Calculated properties

DFT (PBE) predicts that Y2FeSi2 [C2/m] has a unit cell volume of 378.6 Å³ and a number of formula units Z of 4.